Calculations on CaY₃In₄ (space group #166) with r2SCAN yield a formation energy per atom of -0.6 eV per atom.